DFT results

tetragonal Nb2C (P4_2/mnm, tetragonal) by r²SCAN → conventional cell volume 85.62 Å³, number of atoms in the cell 6, volume per atom 14.27 Å³
cubic Ba14Mn14WO31 (F23, cubic) by r²SCAN+U → conventional cell volume (Z = 4) 4447 Å³, volume per atom 18.53 Å³
monoclinic OsSi23O48 (C2/m, monoclinic) by r²SCAN0 → conventional cell volume 1117 Å³, number of atoms in the cell 144
Y2SiS (R-3m) by HSEsol → conventional cell volume (hexagonal axes) 271.2 Å³, number of formula units Z 3, volume per atom 22.60 Å³
monoclinic K3Na2NpO6 (C2/m, monoclinic) by r²SCAN → conventional cell volume 370.8 Å³, number of formula units Z 2
Pa3Ge2 (P4/mbm) by r²SCAN → conventional cell volume (10 atoms) 228.1 Å³
hexagonal CaIr3Ge2 (P6/mmm, hexagonal) by r²SCAN → conventional cell volume (6 atoms) 103.3 Å³
orthorhombic CsSiN2H (Pca2_1, orthorhombic) by r²SCAN+rVV10 → conventional cell volume (Z = 4) 288.2 Å³
LiEuCl3 (Pnma) by r²SCAN → conventional cell volume 446.6 Å³, number of formula units Z 4
orthorhombic Sc2AlN3 (Pmmm, orthorhombic) by GGA-PBEsol → conventional cell volume 124.2 Å³, number of formula units Z 2
tetragonal CuGaCl4 (I-4, tetragonal) by SOGGA → conventional cell volume (12 atoms) 296.0 Å³
orthorhombic MgCd3Se4 (Amm2, orthorhombic) by PET-MAD-S 1.6 (machine-learned potential) → conventional cell volume 450.6 Å³, number of atoms in the cell 16